Simulation summary

crystal  space group  method  mean plasma frequency [eV]
hexagonal tungsten bronze KO₉W₃  P6/mmm  r2SCAN+rVV10, from the Fermi surface  3.60
Ni₂SiSr  Pmmn  r2SCAN+rVV10, from the Fermi surface  4.04
AlRe₂  I4/mmm  r2SCAN, from the Fermi surface  4.86
SiSrZn  P6₃/mmc  PBEsol, from the Fermi surface  2.16